When AgSeO3 (space group P21/m, #11) is calculated with MACE-MPA-0 (machine-learned potential) (remark: doubtful: it relaxed to a cell whose proportions differ from the given one's by over 8%), the unit cell volume is 272.1 Å³ and the number of atoms in the cell is 20.

We ran MACE-MPA-0 (machine-learned potential) on Y3MnAl3Sn2 (space group P-62m, #189) and found that its unit cell volume is 199.0 Å³ and its number of formula units Z is 1.

We ran r2SCAN meta-GGA on SrAuSn (space group P63/mmc, #194) and found that its unit cell volume is 171.0 Å³ and its number of atoms in the cell is 6.

When Li2MnCoAs2 (space group P-4m2, #115) is calculated with MACE-MPA-0 (machine-learned potential), the unit cell volume is 90.21 Å³, the number of atoms in the cell is 6 and the volume per atom is 15.03 Å³.

When Li5Br4F (space group R-3m, #166) is calculated with AM05, the unit cell volume (hexagonal axes, Z = 3) is 537.7 Å³.

When Al4SnO8 (space group C2/m) is calculated with MACE-MPA-0 (machine-learned potential), the unit cell volume is 283.4 Å³, the number of formula units Z is 2 and the volume per atom is 10.90 Å³.

We ran rVV10 on CaSb2F12 (space group C2, #5) and found that its unit cell volume is 441.0 Å³ and its number of atoms in the cell is 30.

When Sr4SeTe3 (space group Cmmm, #65) is calculated with HSE06 hybrid DFT, the unit cell volume is 573.1 Å³ and the number of formula units Z is 2.

We ran r2SCAN+rVV10 on ordered InSe0.5S0.5 (space group P3m1, #156) and found that its unit cell volume (4 atoms) is 128.7 Å³.

When YAlGe (space group Cmcm, #63) is calculated with PET-OMat-S (machine-learned potential), the unit cell volume is 271.6 Å³ and the number of atoms in the cell is 12.

When MgHg2ZnTe4 (space group R3m, #160) is calculated with DFT (PBEsol), the unit cell volume (hexagonal axes) is 782.2 Å³ and the number of formula units Z is 3.

When Cu2SnS3 (space group Cmc21) is calculated with HSE06 hybrid DFT, the unit cell volume (Z = 4) is 489.2 Å³ and the volume per atom is 20.39 Å³.

When HgSnBiSb (space group I212121, #24) is calculated with HSE06 hybrid DFT, the unit cell volume (Z = 4) is 582.6 Å³.

We ran DFT-LDA on Ru2Pt3Ag (space group P4/mmm, #123) and found that its unit cell volume (6 atoms) is 86.50 Å³ and its volume per atom is 14.42 Å³.

We ran DFT (PBE) on Ga4P2AsSb (space group R3m, #160) and found that its unit cell volume (hexagonal axes) is 569.9 Å³ and its number of formula units Z is 3.

We ran HISS on Zr4AuIn (space group P2/m, #10) and found that its unit cell volume is 130.1 Å³ and its number of formula units Z is 1.